monoclinic HfO2 (P21/c), Ti on Hf's site by r2SCAN with HSE06 band edges (remark: further charges may be stable) => photoluminescence linewidth at 300 K for recombination of a valence-band hole with the defect in charge state -1 0.64 eV